Q: What does DFT-PBEsol give for AgPt in P3m1, #156?
A: The unit cell volume is 62.50 Å³ and the number of atoms in the cell is 4.

Q: What does PET-OMat-S (machine-learned potential) give for ordered BaMnAl$_{2.5}$In$_{0.5}$ in I4/mmm, #139?
A: The unit cell volume (20 atoms) is 454.3 Å³.

Task: estimate the DFT-PBEsol result for LiNbO2 in P-3m1.
Answer: cell volume 167.0 Å³, number of formula units Z 4 and volume per atom 10.44 Å³

Q: What does DFT-r2SCAN give for MgTi$_2$O$_4$ in Fd$\bar{3}$m, #227?
A: The cell volume V (56 atoms) is 604.3 Å³ and the volume per atom is 10.79 Å³.

Task: estimate the r2SCAN+rVV10 result for NaCuTe in F$\bar{4}$3m, #216.
Answer: volume of the conventional unit cell (Z = 4) 254.5 Å³

Q: What does DFT-PBEsol give for cubic perovskite SrFeO$_3$?
A: The unit cell volume is 54.30 Å³, the number of atoms in the cell is 5 and the volume per atom is 10.86 Å³.

Task: estimate the revTPSS result for ordered InP$_{0.2}$Sb$_{0.8}$ in R3m, #160.
Answer: cell volume (hexagonal axes, 30 atoms) 995.8 Å³

Task: estimate the r2SCAN+rVV10 result for Ca$_2$OCl$_2$ in P$\bar{3}$m1, #164.
Answer: volume of the conventional unit cell 104.1 Å³ and number of atoms in the cell 5

Q: What does DFT-r2SCAN give for Al3BAs3P in Cm?
A: The cell volume V is 317.1 Å³ and the number of atoms in the cell is 16.

Task: estimate the HSE12+SOC result for BaAgCuSe2 in Cmme.
Answer: cell volume (Z = 4) 493.0 Å³ and volume per atom 24.65 Å³

Q: What does DFT-HSE06 give for Ti$_7$Ni$_6$ in R$\bar{3}$m, #166?
A: The volume of the unit cell (hexagonal axes, 39 atoms) is 527.0 Å³ and the volume per atom is 13.51 Å³.

Task: estimate the EAM (force field) result for W$_6$Mo in C2/m, #12.
Answer: volume of the conventional unit cell (14 atoms) 222.1 Å³

Q: What does r2SCAN+rVV10 give for ScTi$_3$N$_5$ in Cm, #8?
A: The cell volume is 202.5 Å³ and the number of atoms in the cell is 18.

Q: What does r2SCAN+D3(BJ) give for Hf$_2$Br$_5$Cl in Amm2, #38?
A: The volume of the unit cell is 480.8 Å³ and the number of formula units Z is 2.

Task: estimate the rVV10 result for ordered Sn$_{0.5}$Ge$_{0.5}$In$_2$Te$_4$ in C2/m, #12.
Answer: cell volume V 901.6 Å³ and number of atoms in the cell 28

Task: estimate the DFT-HSE06 result for KInMo2O8 in P-3m1.
Answer: cell volume V 218.5 Å³, number of atoms in the cell 12 and volume per atom 18.21 Å³

Task: estimate the PET-OMat-S (machine-learned potential) result for MnSe2 in Pnma.
Answer: unit cell volume (12 atoms) 246.7 Å³ and volume per atom 20.56 Å³

Task: estimate the DFT (LDA) result for Cs$_4$WSeO$_6$ in P3, #143.
Answer: cell volume 293.9 Å³ and number of atoms in the cell 12

Task: estimate the r2SCAN+U result for MnTiF$_6$ in Fm$\bar{3}$m, #225.
Answer: volume of the unit cell 502.7 Å³ and number of formula units Z 4

Q: What does DFT-r2SCAN give for CsLuW$_2$O$_8$ in P$\bar{3}$m1, #164?
A: The conventional cell volume is 252.4 Å³ and the number of atoms in the cell is 12.

Q: What does DFT-r2SCAN give for Mn$_6$Ge in P2$_1$/m, #11?
A: The unit cell volume (14 atoms) is 204.1 Å³ and the volume per atom is 14.58 Å³.

Q: What does DFT-PBEsol give for Heusler LiPd2Ge in Fm-3m?
A: The cell volume V (Z = 4) is 214.7 Å³.

Task: estimate the PET-OMat-S (machine-learned potential) result for CdSnSe in Cmme.
Answer: unit cell volume (Z = 4) 331.1 Å³ and volume per atom 27.59 Å³

Q: What does HISS give for ReNi5 in Cmmm?
A: The unit cell volume is 130.7 Å³ and the number of formula units Z is 2.

Q: What does DFT-r2SCAN give for Zn$_{12}$SiGe$_5$O$_{24}$ in P1, #1?
A: The cell volume V (42 atoms) is 551.4 Å³ and the volume per atom is 13.13 Å³.

Task: estimate the MACE-MPA-0 (machine-learned potential) result for CaLa$_2$SiO$_6$ in R$\bar{3}$, #148.
Answer: unit cell volume (hexagonal axes, Z = 3) 377.4 Å³

Task: estimate the HISS result for AlNi$_2$ in I4/mmm, #139.
Answer: unit cell volume 66.72 Å³, number of atoms in the cell 6 and volume per atom 11.12 Å³

Q: What does rVV10 give for TiMo$_3$S$_2$Se$_6$ in P3m1, #156?
A: The volume of the conventional unit cell is 250.9 Å³ and the number of atoms in the cell is 12.

Q: What does rVV10 give for CaMgAsCl in R-3m?
A: The cell volume V (hexagonal axes) is 593.4 Å³ and the number of atoms in the cell is 24.

Q: What does DFT-r2SCAN give for Li2Ge2O5 in Ccc2?
A: The unit-cell volume (Z = 4) is 450.7 Å³.

Task: estimate the WC result for SrBiSbO$_6$ in P312, #149.
Answer: cell volume 140.1 Å³ and number of atoms in the cell 9

Task: estimate the DFT-r2SCAN result for Fe$_9$Ir$_7$ in Pm$\bar{3}$m, #221.
Answer: cell volume (16 atoms) 214.7 Å³